Calculated properties

V3Zn2O8 (P6_3mc, no. 186) was studied in r2SCAN+U, where its modulus of rigidity (G) equals 57.9 GPa, its elastic modulus (E) equals 155 GPa, its Poisson's ratio (μ) equals 0.34, its density equals 4.99 g/cm³, its bulk modulus under hydrostatic loading equals 160 GPa and its A^U equals 1.2.

SrPo (Fm-3m, no. 225) (temperature: 300, carriers: holes, doping: 19) was studied in r2SCAN's bands with HSE06's correction to the gap (with spin-orbit coupling), where its computed band-gap energy (incl. SOC) equals 1.54 eV.

Within DFT-r2SCAN, TaTi7N8 (Fm-3m, no. 225) is found to have a Ti 3d partial density of states at the Fermi level per eV per Ti atom of 0.70, a Ta 5d partial density of states at the Fermi level per eV per Ta atom of 0.44 and a N 2p partial density of states at the Fermi level per eV per N atom of 0.10.

Within r2SCAN+rVV10 with HSE06 band edges, InSe(0001) (P6_3/mmc) covered by triclinic Nb2Se9(010) is found to have a VBO (Nb2Se9 relative to InSe) of -0.15 eV and a CBO (Nb2Se9 relative to InSe) of 0.22 eV.